Calculated properties

Formula	Symmetry	Case	Method	Remark	E_form [eV]
TiV₂Ru	F-43m	neutral vanadium-on-Ru antisite defect, 32-atom cell, chemical potentials of the pure elements	r2SCAN	-	1.25
Ag6GaAl	P4/mmm	neutral Ag-on-Al antisite, 32-atom cell, from the pure elements	r²SCAN+D3(BJ)-ATM	-	0.00
Mg₂Co₃Ga	R-3m	neutral Mg-on-Ga antisite defect, 24-atom cell, chemical potentials of the pure elements	HSE06	doubtful: it includes the strain energy of another functional's geometry	1.52
Zr₆GeSb₂	P31m	neutral vacant Sb site, 27-atom cell, chemical potentials of the pure elements	r2SCAN	-	4.40
Y₂HfP₃	I4/mmm	neutral vacant Hf site, 30-atom cell, chemical potentials of the pure elements	TPSS	doubtful: it includes the strain energy of another functional's geometry	3.64
La₆ZnSb₂	P-62m	neutral vacant Zn site, under zinc-rich conditions	r²SCAN+rVV10	-	1.16
tetragonal HfO₂	-	neutral vacant O site, under oxygen-rich conditions	r2SCAN	-	6.46
Sn₂Ge₃SiN₈	R3m	neutral Sn-on-Ge antisite defect, 28-atom cell, chemical potentials of the pure elements	PBEsol	-	0.85
MoNi₇	P-6m2	neutral Mo-on-Ni antisite defect (site 3 of 3), 24-atom cell, Mo-rich growth conditions	r2SCAN	-	0.40
Ca₂Pd₉Bi	P4/mmm	neutral vacant Pd site (site 3 of 4), 24-atom cell, chemical potentials of the pure elements	HSE06	doubtful: it includes the strain energy of another functional's geometry	1.28
Sn₄Sb₂TeSe	Fmm2	neutral vacant Sn site (next to 2 Sb, 2 Se and 2 Te), 32-atom cell, chemical potentials of the pure elements	PBEsol	-	0.44
YFeGe2	R-3m	neutral Ge-on-Fe antisite, 32-atom cell, from the pure elements	optB86b-vdW	not the ground state; doubtful: it includes the strain energy of another functional's geometry	0.76
InGa5Sb6	R3	neutral In-on-Ga antisite (site 2 of 3), 24-atom cell, from the pure elements	mBEEF	doubtful: it includes the strain energy of another functional's geometry	0.12
Fe₃Co₂Pt₃Ni₄	Pm	neutral vacant Ni site (next to 3 Co, 4 Fe, 3 Ni and 2 Pt), 24-atom cell, chemical potentials of the pure elements	MACE-MPA-0 (machine-learned potential)	-	1.75
ZrRhPdAu	Pmmm	neutral vacant Pd site, 32-atom cell, chemical potentials of the pure elements	MACE-MPA-0 (machine-learned potential)	-	1.90
SrNiCu2	R3m	neutral C interstitial, 32-atom cell, from the pure elements	PBEsol	-	1.70
La₃Ni₂Pt₂Ge₄	Immm	neutral vacant Pt site, under platinum-rich conditions	r2SCAN	-	1.99
Ge3Si4	R-3m	neutral Ge interstitial, 42-atom cell, Si-rich	SOGGA11	doubtful: it includes the strain energy of another functional's geometry	3.20
Ti₂Sn₃S₆Se₄	P3m1	neutral Se-on-S antisite defect (site 4 of 6), 45-atom cell, chemical potentials of the pure elements	vdW-DF-C09	doubtful: it includes the strain energy of another functional's geometry	0.42
Ag₅Pb₂O₆	P-31m	neutral interstitial He, 39-atom cell, chemical potentials of the pure elements	HSE06	doubtful: it includes the strain energy of another functional's geometry	0.85
Zr4Co7Ge3Si3	R3m	neutral Co vacancy (6-fold site), 34-atom cell, from the pure elements	HSE06	doubtful: it includes the strain energy of another functional's geometry	2.18
Ti2Al2Hf2C5	R-3m	neutral Ti vacancy, 33-atom cell, from the pure elements	SevenNet-0 (machine-learned potential)	-	4.80
Ta₂WAl	P4/mmm	neutral Ta-on-Al antisite defect, 32-atom cell, chemical potentials of the pure elements	PBEsol	-	0.44
Fe2CoPt3Ni2	Pmmm	neutral Co-on-Pt antisite (next to 4 Fe, 4 Ni and 4 Pt), 32-atom cell, from the pure elements	MACE-MPA-0 (machine-learned potential)	-	0.39
MgLa7	Fm-3m	neutral La-on-Mg antisite, 32-atom cell, Mg-rich	r2SCAN	-	0.33
Ag3Te	C2/m	neutral Te interstitial, 32-atom cell, Te-rich	vdW-DF2	doubtful: it includes the strain energy of another functional's geometry	5.51
Ge₇Si₅	Pm	neutral Si self-interstitial, 24-atom cell, Ge-rich growth conditions	r2SCAN	-	4.18
TaPtSSe₃	P3m1	neutral interstitial H, 24-atom cell, chemical potentials of the pure elements	PET-MAD-S 1.6 (machine-learned potential)	doubtful: it includes the strain energy of another functional's geometry	0.40
RaSr₂S₃	P-3m1	neutral vacant S site (next to 6 Sr), 24-atom cell, chemical potentials of the pure elements	PBEsol	-	4.70
Sc₂IrAg	Fm-3m	neutral Ag-on-Sc antisite defect, 32-atom cell, chemical potentials of the pure elements	PBEsol	doubtful	1.43
AlGeP	P3m1	neutral vacant Ge site, 1a site (0, 0, 0.74), Ge-rich conditions	r2SCAN	-	2.79
Ge5Si3	Amm2	neutral Ge vacancy (site 1 of 4), 48-atom cell, Ge-rich	HSE06	doubtful: it includes the strain energy of another functional's geometry	3.92